Simulation summary

compound; symmetry; theory; result
tetragonal Mo₅Si₃; -; r2SCAN meta-GGA; "unit cell volume 455.0 Å³; number of formula units Z 4"
15R-ZnS; R3m; GGA-PBE; "unit cell volume (hexagonal axes) 605.7 Å³; number of formula units Z 15"
orthorhombic Sc₃Se₂S; Immm, #71; SevenNet-0 (machine-learned potential); unit cell volume (12 atoms) 236.1 Å³
SrSnO3; Cmcm; r2SCAN+D3(BJ); "unit cell volume 262.1 Å³; number of atoms in the cell 20; volume per atom 13.10 Å³"